Calculated properties

Mg4HgS5 in R3m, temperature: 300, mass of: Hg, mass: 112.4 by Boltzmann equation in the hybrid HSE06, with Hg's mass set to 112.4 → relative coherence contribution to the lattice thermal conductivity at room temperature (BTE, HSE06, mass of one element modified) 2.07 %, relative contribution of four-phonon processes to the scattering of heat-carrying modes at room temperature, from the HSE06 Boltzmann transport equation with the atomic mass of one element modified 19.0 %, 50% heat accumulation mean free path Λ50 at room temperature from the Boltzmann transport equation (HSE06, mass substitution on one element) 26.1 nm, a-axis phonon thermal conductivity κph at room temperature from HSE06 Boltzmann transport with one element's mass artificially changed 11.44 W/(m K), b-axis lattice thermal conductivity κ_lat at room temperature with mass substitution on one element (HSE06, phonon BTE) 11.44 W/(m K), lattice thermal conductivity along the c axis at room temperature (BTE, HSE06) with the atomic mass of one element altered 2.52 W/(m K)